DFT results

We ran r2SCAN+U on monoclinic NiCsO2 in C2/m, #12 and found that its unit cell volume (16 atoms) is 350.7 Å³.
We ran r2SCAN+U on orthorhombic FeMgO3 in Pnma, #62 and found that its unit cell volume is 189.6 Å³ and its number of atoms in the cell is 20.
We ran r2SCAN meta-GGA on NbIrAl in P-62m and found that its conventional cell volume is 140.3 Å³ and its number of formula units Z is 3.
When orthorhombic Ti2NbHfO8 in Cmmm, #65 is calculated with r2SCAN meta-GGA, the cell volume is 272.5 Å³ and the number of formula units Z is 2.
We ran vdW-DF3-opt1 on monoclinic NaHS in P2_1/m, #11 and found that its unit-cell volume is 99.05 Å³ and its number of formula units Z is 2.
We ran GGA-PBEsol on rhombohedral BeCs4Sb2 in R-3m, #166 and found that its unit-cell volume (hexagonal axes) is 1009 Å³ and its number of formula units Z is 3.
When ilmenite-type PbCaO3 in R-3, #148 is calculated with r2SCAN meta-GGA, the volume of the conventional unit cell (hexagonal axes, 30 atoms) is 433.8 Å³.
When orthorhombic GeS in Pnma, #62 is calculated with r2SCAN+D4, the unit cell volume is 170.1 Å³, the number of formula units Z is 4 and the volume per atom is 21.26 Å³.
We ran MACE-MPA-0 (machine-learned potential) on orthorhombic NiSi2P3 in Imm2, #44 and found that its cell volume is 206.1 Å³ and its number of formula units Z is 2.
When monoclinic Sn4Ge2PbSi in Pm, #6 is calculated with GGA-PBEsol, the unit-cell volume (Z = 1) is 241.6 Å³.
When orthorhombic SnFe2S4 in Cmmm, #65 is calculated with r2SCAN meta-GGA, the volume of the conventional unit cell (14 atoms) is 292.0 Å³.
We ran DFT-LDA on MgLaCuP2 in P3m1 and found that its cell volume V is 97.53 Å³, its number of atoms in the cell is 5 and its volume per atom is 19.51 Å³.
When rhombohedral PaCsN2 in R-3m, #166 is calculated with r2SCAN+rVV10, the unit cell volume (hexagonal axes, Z = 3) is 238.3 Å³.
We ran r2SCAN meta-GGA on Ti3SnB in Pm-3m and found that its unit cell volume (5 atoms) is 79.70 Å³.
When ZrCuSiAs-type ZnLaAsO in P4/nmm, #129 is calculated with SevenNet-l3i5 (machine-learned potential), the volume of the unit cell (Z = 2) is 155.2 Å³.
We ran GGA-PBEsol on orthorhombic Ga2ZnY9 in Cmmm, #65 and found that its unit cell volume is 640.9 Å³ and its number of formula units Z is 2.
When Ni5AuTe8 in F-43m is calculated with r2SCAN meta-GGA, the unit cell volume is 1281 Å³, the number of atoms in the cell is 56 and the volume per atom is 22.87 Å³.
When cubic YSr3O in Pm-3m, #221 is calculated with HSE06 hybrid DFT, the unit cell volume (Z = 1) is 163.6 Å³.
When wurtzite CdS in P6_3mc, #186 is calculated with CHGNet 0.3.0+D3(BJ) (machine-learned potential), the conventional cell volume is 101.2 Å³ and the number of atoms in the cell is 4.
When CaHgZnS3 in P3m1 is calculated with GGA-PBEsol, the unit cell volume (Z = 1) is 148.3 Å³.
When IrGe in P213 is calculated with HSE06 hybrid DFT, the volume of the conventional unit cell (Z = 4) is 114.6 Å³.
We ran GGA-PBEsol on Li2SrNb2O7 in I4/mmm and found that its cell volume (24 atoms) is 280.3 Å³ and its volume per atom is 11.68 Å³.
When trigonal VNbHfN3 in P312, #149 is calculated with GGA-PBEsol, the cell volume V (12 atoms) is 124.9 Å³.
When triclinic Cr2MnLi3O6 in P-1, #2 is calculated with r2SCAN meta-GGA, the cell volume (12 atoms) is 106.0 Å³.